When AgAlSiTe<sub>4</sub> (I-4, tetragonal) is calculated with r2SCAN+rVV10, the magnetic moment per atom is 0.00 μB per atom.

We ran r²SCAN on FeHfTe<sub>2</sub> (P3m1, trigonal) (remark: the magnetic order is undecided) and found that its magnetic moment per atom is 0.00 μB per atom.